Compound; Symmetry; Functional; Bulk modulus K [GPa]
monoclinic C13H12N4O; P2_1, monoclinic; r²SCAN+rVV10; 12
monoclinic Y3Cu4Ga2; C2/m, monoclinic; r²SCAN; 86
trigonal Hf2NiPd3Al2; P3m1, trigonal; r²SCAN; 166
BaPbAl4S8; P422; PET-MAD-S 1.6 (machine-learned potential); 38
cubic ScAuZnAl; F-43m, cubic; r²SCAN; 114
monoclinic C4H4CdN6S4; C2/c, monoclinic; r²SCAN+rVV10; 21
MgCd4O5; I-4; r²SCAN; 111
MoZn5; Cmmm; MACE-MPA-0 (machine-learned potential); 127